{"formula": "Cs2Pb2O3", "sg": "I213", "xc": "r2SCAN+rVV10", "orientation-averaged dn/dp [10⁻³ per GPa]": 32.75, "largest stress-optical coefficient [per TPa]": 59.5, "highest AO figure of merit for longitudinal acoustic waves [10⁻¹⁵ s³/kg]": 71.02, "Brillouin figure (n⁷p²/ρv)_max [10⁻⁹ m² s/kg]": 453.8}
{"formula": "hexagonal Li3Sb", "sg": "P63/mmc, no. 194", "xc": "HSE06@PBE", "computed energy gap [eV]": 0.9, "measured": "band gap = 1.0 eV (α, Na3As type, thermal gap, approximate)"}
{"formula": "HfSiC2", "sg": "R3m, no. 160", "xc": "optB88-vdW", "lowest Γ-point phonon frequency excluding acoustic modes (imaginary reported as negative) [cm^-1]": 142.3}
{"formula": "B3 BeS", "xc": "AM05", "volume [Å³ per atom]": 14}